{"compound": "Nb2RhTe6", "space_group": "C2/m", "method": "r2SCAN+rVV10", "maximum ρλ over the transport axes [×10⁻¹⁶ Ω m²]": 73.2}
{"compound": "WFeCo2", "space_group": "P4/mmm", "method": "DFT-r2SCAN", "maximum ρλ over the transport axes [×10⁻¹⁶ Ω m²]": 17.3, "charge-current spin polarization P_j [%]": -60}
{"compound": "Hf2ZrFe9", "space_group": "R-3m", "method": "DFT-r2SCAN", "maximum ρλ over the transport axes [×10⁻¹⁶ Ω m²]": 23.3, "charge-current spin polarization P_j [%]": 13}
{"compound": "Sc2CSb", "space_group": "R-3m", "method": "DFT-r2SCAN", "maximum ρλ over the transport axes [×10⁻¹⁶ Ω m²]": 116}
{"compound": "RhPtZn4", "space_group": "C2/m", "method": "DFT-r2SCAN", "maximum ρλ over the transport axes [×10⁻¹⁶ Ω m²]": 18.2}
{"compound": "Ca2Pt2Au", "space_group": "C2/c", "method": "DFT-r2SCAN", "maximum ρλ over the transport axes [×10⁻¹⁶ Ω m²]": 34.7}
{"compound": "MgNi3B2", "space_group": "P6422", "method": "DFT-r2SCAN", "maximum ρλ over the transport axes [×10⁻¹⁶ Ω m²]": 57.0}
{"compound": "Nd2Rh2In", "space_group": "P4/mbm", "method": "DFT-r2SCAN", "maximum ρλ over the transport axes [×10⁻¹⁶ Ω m²]": 28.7}
{"compound": "Cr2C", "space_group": "P-31m", "method": "DFT-r2SCAN", "maximum ρλ over the transport axes [×10⁻¹⁶ Ω m²]": 75.0}
{"compound": "LaY5P6", "space_group": "C2/m", "method": "DFT-r2SCAN", "maximum ρλ over the transport axes [×10⁻¹⁶ Ω m²]": 137}
{"compound": "SrOsO4", "space_group": "Pbcm", "method": "DFT-r2SCAN", "maximum ρλ over the transport axes [×10⁻¹⁶ Ω m²]": 234}
{"compound": "La2Pt4AgGa3", "space_group": "P-4m2", "method": "DFT-r2SCAN", "maximum ρλ over the transport axes [×10⁻¹⁶ Ω m²]": 24.9}
{"compound": "Ca2Ag3In5", "space_group": "Cmc21", "method": "DFT-r2SCAN", "maximum ρλ over the transport axes [×10⁻¹⁶ Ω m²]": 44.8}
{"compound": "V3CoNi12", "space_group": "P4/mmm", "method": "DFT-r2SCAN", "maximum ρλ over the transport axes [×10⁻¹⁶ Ω m²]": 29.1, "charge-current spin polarization P_j [%]": -20}
{"compound": "MgAu3", "space_group": "Cmcm", "method": "DFT-r2SCAN", "maximum ρλ over the transport axes [×10⁻¹⁶ Ω m²]": 18.9}
{"compound": "TiWRh6", "space_group": "P4/mmm", "method": "DFT-r2SCAN", "maximum ρλ over the transport axes [×10⁻¹⁶ Ω m²]": 10.2}
{"compound": "La2MgRh3Ga4", "space_group": "P-4m2", "method": "DFT-r2SCAN", "maximum ρλ over the transport axes [×10⁻¹⁶ Ω m²]": 37.7}
{"compound": "Y2Pd2Pb", "space_group": "P4/mbm", "method": "DFT-r2SCAN", "maximum ρλ over the transport axes [×10⁻¹⁶ Ω m²]": 20.7}
{"compound": "Ti5PtZn4", "space_group": "P4/mmm", "method": "DFT-r2SCAN", "maximum ρλ over the transport axes [×10⁻¹⁶ Ω m²]": 38.9}
{"compound": "Sc6Rh5Sn", "space_group": "Immm", "method": "DFT-r2SCAN", "maximum ρλ over the transport axes [×10⁻¹⁶ Ω m²]": 19.3}
{"compound": "AuVTe4", "space_group": "P21/c", "method": "r2SCAN+rVV10", "maximum ρλ over the transport axes [×10⁻¹⁶ Ω m²]": 112, "charge-current spin polarization P_j [%]": -27}
{"compound": "SrCu4Au8", "space_group": "I4/mmm", "method": "DFT-r2SCAN", "maximum ρλ over the transport axes [×10⁻¹⁶ Ω m²]": 20.4}
{"compound": "Ru2ZrSn", "space_group": "P4/mmm", "method": "DFT-r2SCAN", "maximum ρλ over the transport axes [×10⁻¹⁶ Ω m²]": 249}
{"compound": "Mg2Ir3Zn3", "space_group": "Amm2", "method": "DFT-r2SCAN", "maximum ρλ over the transport axes [×10⁻¹⁶ Ω m²]": 26.9}